DFT results

Calculations on the (0 0 1) face of Tb3Ni4As4 in Immm, #71 (slab: large) with RPBE yield a DFT (RPBE) adsorption energy for C* of 2.816 eV.